Crystal & Symmetry & Case & Method & Remark & Result & measured \\
\hline
GdInO3 & P63cm & - & r2SCAN & - & bulk modulus 154 GPa & - \\
AlMo4V5 & No. 123 & - & r2SCAN & - & reflectance (450 nm) 55 %; reflectance (550 nm) 59 %; reflectance (633 nm) 59 %; reflectance (650 nm) 60 % & - \\
SrAs & P-62m & - & HSE06 + SOC & - & undoped conductivity over relaxation time (300 K) 3.7e-05 ×10¹⁸ per Ω m s; undoped conductivity over relaxation time (600 K) 0.022 ×10¹⁸ per Ω m s; undoped conductivity over relaxation time (900 K) 0.25 ×10¹⁸ per Ω m s & - \\
BPd4Pt2 & No. 70 & - & G0W0@r2SCAN & - & lifetime of electrons at 2 eV by G0W0 8.5 fs; inelastic mean free path of electrons at 2 eV by G0W0 6.1 nm; inelastic mean free path of electrons at 5 eV by G0W0 1.2 nm; lifetime of holes at 2 eV by G0W0 2.3 fs; inelastic mean free path of holes at 2 eV by G0W0 0.5 nm & - \\
PSe3Sn & No. 7 & Si substituting for P (site 1 of 2), 1 in 8 & PBEsol & - & substitution energy -0.3 eV & - \\
MoNiV2 & No. 123 & - & r2SCAN & - & elastic constant (C11) 313 GPa; elastic constant (C12) 130 GPa; elastic constant (C13) 167 GPa; elastic constant (C33) 314 GPa; elastic constant (C44) 95.0 GPa; elastic constant (C66) 96.5 GPa & - \\
O4SnZn2 & No. 91 & O vacancy, site 8d at 0.01 0.26 0.76 & DD-RSH-CAM & further charges may be stable & emission width at 300 K (hole capture at charge +1) 0.69 eV & - \\
collinsite (Ca2Mg(PO4)2·2H2O) & - & at 600 K & r2SCAN & - & lattice thermal conductivity 2.3 W/(m K); isotopically pure lattice thermal conductivity 2.3 W/(m K); lattice thermal conductivity in 100 nm grains 2.2 W/(m K); lattice thermal diffusivity 0.69 mm²/s; isochoric heat capacity 3.35 MJ/(m³ K) & - \\
B4Nb3 & No. 71 & - & r2SCAN & - & mean linear thermal expansion (100 K) 1.7 ppm/K; mean linear thermal expansion (200 K) 3.9 ppm/K; mean linear thermal expansion (300 K) 5.3 ppm/K; mean linear thermal expansion (400 K) 6.1 ppm/K; mean linear thermal expansion (500 K) 6.5 ppm/K; mean linear thermal expansion (700 K) 7.0 ppm/K & linear thermal expansion coefficient 9.9 10⁻⁶/K (300 to 1300 K) \\
defect chalcopyrite CdGa2S4 & - & temperature: 300 & r2SCAN & - & lattice thermal conductivity in its best direction at 300 K by the Boltzmann equation in r2SCAN 7.79 W/(m K); mean lattice thermal conductivity with one isotope of each element at 300 K by the Boltzmann equation in r2SCAN 7.78 W/(m K); share of the heat-carrying phonons' scattering that is by four-phonon collisions at 300 K by the Boltzmann equation in r2SCAN 11.0 %; free path beyond which half of the heat is carried at 300 K by the Boltzmann equation in r2SCAN 132.1 nm; lattice thermal conductivity along a at 300 K by the Boltzmann equation in r2SCAN 7.47 W/(m K); lattice thermal conductivity along b at 300 K by the Boltzmann equation in r2SCAN 7.47 W/(m K) & - \\
BaO (100) deposited on TiO2 (112) (I41/amd) & - & - & r2SCAN+rVV10 with HSE06 band edges & - & valence offset (film less substrate) 2.97 eV; conduction offset (film less substrate) 2.61 eV & - \\
P21/c Pd7Se2(001) on P-3m1 Mg3Sb2(0001) & - & - & r2SCAN+rVV10 & - & shortest distance across 2.58 Å; interface dipole 1.26 eV & - \\
FePTa4 & No. 124 & - & r2SCAN & - & largest spin moment within a sphere 1.39 μB & - \\
Ge3Sr5 & No. 140 & - & r2SCAN + SOC & The undoped crystal's own electrons and holes change the coefficient by 10 μV/K or more up to 10²¹ per cm³ at 300 K, up to 10²¹ at 600 K and up to 10²¹ at 900 K, and the second set's often at heavier doping and lower temperature too. Those values, of which some even have their sign reversed, hang on the overlap, and on giving electrons and holes the same relaxation time. r2SCAN can close a real gap. HSE06 gives these bands no gap & undoped conductivity over relaxation time (300 K) 27 ×10¹⁸ per Ω m s; undoped conductivity over relaxation time (600 K) 29 ×10¹⁸ per Ω m s; undoped conductivity over relaxation time (900 K) 32 ×10¹⁸ per Ω m s & - \\
InGa2 & I4/mmm & +2% uniaxial strain along [100] & HSE06 & doubtful: differences from other cells or methods may come from unequal k-meshes, smearings or other settings & volume 21 Å³ per atom & - \\
double perovskite InNbO6Sr2 & No. 14 & - & r2SCAN & - & field gradient Vzz (Sr) -4.28 ×10²¹ V/m²; field gradient's asymmetry (Sr) 0.57; quadrupole coupling size (Sr) 31.6 MHz; highest NQR line (Sr) 5.13 MHz; field gradient Vzz (In) 0.90 ×10²¹ V/m²; field gradient's asymmetry (In) 0.40 & - \\
mullite-type Bi2Fe4O9 & - & - & r2SCAN+rVV10 & - & density 6.52 g/cm³; energy above competing phases 16 meV/atom; cohesive energy 4.95 eV/atom & density 6.51 g/cm³ (orthorhombic, ceramic) \\
alpha-Bi2O11Ti4 & - & free holes & HSE06 + SOC & - & Seebeck coefficient at 600 K (doping 1e+18 per cm³) 707 μV/K; Seebeck coefficient at 600 K (doping 1e+19 per cm³) 508 μV/K; Seebeck coefficient at 600 K (doping 1e+20 per cm³) 310 μV/K; Seebeck coefficient at 600 K (doping 1e+21 per cm³) 118 μV/K & - \\
CaLaZn & No. 107 & +0.8% uniaxial strain along [100] & vdW-DF-C09 & - & computed band gap 0.0 eV & - \\
CdMg3S4 & No. 215 & -1.5% uniaxial strain along [001] & r2SCAN & without LO-TO splitting & highest zone-center phonon 346 cm⁻¹ & - \\
AgPd4W & No. 47 & - & r2SCAN & - & elastic constant (C11) 341 GPa; elastic constant (C12) 161 GPa; elastic constant (C13) 99.8 GPa; elastic constant (C22) 266 GPa; elastic constant (C23) 149 GPa; elastic constant (C33) 293 GPa & - \\
BaCu2Si2O7 & Pnma & - & r2SCAN & - & magnetic moment 0.0 μB per atom & - \\
CdSb2Si & No. 122 & Si-on-Sb antisite defect, in the growth that favours it most & r2SCAN+rVV10 with HSE06 band edges & - & formation energy with Fermi level in mid gap 0.48 eV & - \\
P2/c YTaO4(001) on P-3m1 La2O3(01-11), fit 3 & - & - & r2SCAN+rVV10 & - & work of separation 1.80 J/m²; shortest distance across 2.02 Å; interface dipole 1.96 eV & - \\
Rb3La2YO6 & C2/m & - & r2SCAN & - & distance to the next valence band 0.04 eV & - \\
CdMgSeTe & No. 160 & free holes & r2SCAN + SOC & - & Seebeck coefficient at 900 K (doping 1e+18 per cm³) 581 μV/K; Seebeck coefficient at 900 K (doping 1e+19 per cm³) 384 μV/K; Seebeck coefficient at 900 K (doping 1e+20 per cm³) 195 μV/K; Seebeck coefficient at 900 K (doping 1e+21 per cm³) 72 μV/K & - \\
Ge2Te3 & No. 12 & - & r2SCAN+rVV10 & - & density 4.97 g/cm³; energy above competing phases 54 meV/atom; cohesive energy 3.13 eV/atom & - \\
BaNaSn2 & No. 62 & - & Eliashberg theory (on r2SCAN's linear response, with PBEsol's spin-orbit correction) & - & Sommerfeld coefficient γ in r2SCAN, with any correction for spin-orbit coupling 2.66 mJ/(mol K²); superconducting temperature by anisotropic Eliashberg theory in r2SCAN, with any correction for spin-orbit coupling 0.0 K; electron-phonon coupling λ 0.21; superconducting temperature by isotropic Eliashberg theory 0.0 K; product of λ and the phonons' mean square energy in r2SCAN, with any correction for spin-orbit coupling 27 meV²; logarithmic mean energy of the phonons that couple in r2SCAN, with any correction for spin-orbit coupling 9.0 meV & - \\
SbSc4Te3 & No. 139 & - & r2SCAN+rVV10 & - & elongation of the equilibrium shape 1; flatness of the equilibrium shape 1.089; mean surface energy of the equilibrium shape 0.61 J/m²; formation energy of a 5 nm particle -1.135 eV per atom; sphericity of the equilibrium shape 0.83 & - \\
C2MoTi2 & No. 187 & - & r2SCAN & - & lattice constant a 3.080 Å; lattice constant c 14.82 Å; density 5.886 g/cm³; mean distance to the nearest neighbour 2.099 Å & - \\
CaO11P2Ta2 & No. 15 & - & r2SCAN & - & quadrupole coupling size (Ta) 824 MHz; highest NQR line (Ta) 165 MHz; field gradient Vzz (P) -2.24 ×10²¹ V/m²; field gradient's asymmetry (P) 0.36 & - \\
HfP4Sc2Zr & No. 10 & - & r2SCAN & - & interband ε2 (0.5 eV) 8.2; interband ε2 (0.75 eV) 7.7; interband ε2 (1 eV) 6.6; interband ε2 (1.25 eV) 6.5; interband ε2 (1.5 eV) 6.6; interband ε2 (2 eV) 7.7 & - \\